DFT results

## Cu-Al compound CuAl (P3m1, #156)
PBE results
mean density of states in a window of roughly ±0.2 eV centred on EF: 0.288 states/eV per atom
mean Fermi speed: 8.182 10⁵ m/s

## Hg4Te2SeS (Cm)
vdW-DF results
computed Eg (direct): 1.392 eV